Simulation summary

Measurements on unstrained BN (hexagonal, P63/mmc) find a band gap of 6.5 eV (approximate value). Calculations on h-BN (space group P63/mmc) (+4.5% shear strain between [0001] and [1-100]) with evGW@r²SCAN yield a calculated energy gap of 6.66 eV. Calculations on ordered NaIn0.5Al0.5S2 (space group I-4) with HSE yield a calculated energy gap of 3.85 eV. With MS-B86bl, we obtain for AgCu4Pd (space group F-43m) a calculated energy gap of 0.00 eV. With r²SCAN, we obtain for AuNb3Ta3 (space group P-1) a calculated energy gap of 0.00 eV.